{"formula": "MnVSiO4", "sg": "Pnma", "case": "transition: Néel", "xc": "HSE06 fit to orders", "Curie-Weiss temperature by the fit to orders in HSE06 [K]": -252}
{"formula": "juangodoyite Na2Cu(CO3)2", "case": "transition: Curie", "xc": "HSE06 fit to orders", "Curie-Weiss temperature by the fit to orders in HSE06 [K]": 7}